Pt3Pd2Ni3 (Pmmm, #47)
functional: r2SCAN
conventional cell volume (8 atoms): 109.1 Å³
volume per atom: 13.64 Å³

Sn8PtCo (C222, #21)
functional: PBEsol
unit cell volume (20 atoms): 447.6 Å³
volume per atom: 22.38 Å³

MoSe2 (P21/m)
functional: rev-vdW-DF2
unit-cell volume: 251.2 Å³
number of atoms in the cell: 12

Al4Co (Ccce, #68)
functional: PET-OMat-S (machine-learned potential)
cell volume V (Z = 4): 328.8 Å³

Pd2InGa (P4/mmm)
functional: LDA
cell volume V (4 atoms): 61.16 Å³

TaAgNa2O4 (P2/c, #13)
functional: r2SCAN
conventional cell volume: 203.2 Å³
number of atoms in the cell: 16

W3C (Pnma, #62)
functional: LDA
conventional cell volume (Z = 4): 202.7 Å³
volume per atom: 12.67 Å³

VCr2O6 (Pna21, #33)
functional: r2SCANh
volume of the conventional unit cell (Z = 4): 346.0 Å³

CuNaBa4O6 (C2/m, #12)
functional: HSE06
unit cell volume (Z = 2): 422.8 Å³

GaSc6N7 (I4/mmm, #139)
functional: r2SCAN
unit-cell volume: 312.0 Å³
number of atoms in the cell: 28

HgSbAs (R3m, #160)
functional: r2SCAN+rVV10
cell volume (hexagonal axes, 9 atoms): 259.5 Å³

Ge2SiC (P3m1, #156)
functional: PET-MAD-S 1.6 (machine-learned potential)
unit cell volume (8 atoms): 129.0 Å³

orthorhombic Y2Mo3O12 (Pbcn)
functional: PBEsol
volume of the unit cell: 1418 Å³
number of formula units Z: 4
volume per atom: 20.85 Å³

YCd4O10B3 (Cm, #8)
functional: r2SCAN
volume of the conventional unit cell (36 atoms): 428.4 Å³

Al2RhNb (P4/mmm, #123)
functional: PBEsol
unit-cell volume: 58.96 Å³
number of formula units Z: 1

RbP2BiSe6 (P21, #4)
functional: PBE+D4
cell volume: 556.8 Å³
number of atoms in the cell: 20
volume per atom: 27.84 Å³

SnZr2 (P63/mmc, #194)
functional: PET-OMat-S (machine-learned potential)
conventional cell volume (Z = 2): 134.0 Å³

CuCo5Pt2 (Cmmm, #65)
functional: r2SCAN
unit cell volume (16 atoms): 195.6 Å³

YbAs (Fm-3m, #225)
functional: RPBE
unit cell volume (Z = 4): 203.8 Å³

Ca4SeTe3 (R3m, #160)
functional: r2SCAN
unit cell volume (hexagonal axes): 1005 Å³
number of formula units Z: 3

CaCuSn (P4/nmm)
functional: PET-OMat-S (machine-learned potential)
unit cell volume: 141.3 Å³
number of atoms in the cell: 6

MnGeO3 (Pm-3m, #221)
functional: r2SCAN
conventional cell volume (5 atoms): 50.15 Å³

GeF2 (P212121)
functional: rev-vdW-DF2
volume of the unit cell (12 atoms): 190.7 Å³
volume per atom: 15.89 Å³

CdNa6Br2Cl6 (Fm-3m, #225)
functional: r2SCAN+rVV10
conventional cell volume: 1456 Å³
number of formula units Z: 4

La2NiO4 (I4/mmm)
functional: r2SCAN
unit-cell volume: 187.7 Å³
number of atoms in the cell: 14

wolframite-type TaScO4
functional: SOGGA
unit cell volume: 138.5 Å³
number of formula units Z: 2

ordered In0.25Al0.25Ga0.5P (Cm, #8)
functional: PBE
unit cell volume (16 atoms): 354.7 Å³

CuPbTlAs2S5 (P-1, #2)
functional: HSE06
unit cell volume: 501.6 Å³
number of formula units Z: 2

ordered ZnS0.4Se0.2Te0.4 (Cm, #8)
functional: r2SCAN
unit cell volume (20 atoms): 470.4 Å³
volume per atom: 23.52 Å³

La5AlSi2O13 (Pm)
functional: r2SCAN
volume of the conventional unit cell: 596.4 Å³
number of formula units Z: 2
volume per atom: 14.20 Å³

NaGe5 (P-421m)
functional: PET-OMat-S (machine-learned potential)
unit-cell volume (12 atoms): 259.9 Å³

ZnLaPO (R-3m, #166)
functional: r2SCAN
unit-cell volume (hexagonal axes): 443.8 Å³
number of atoms in the cell: 24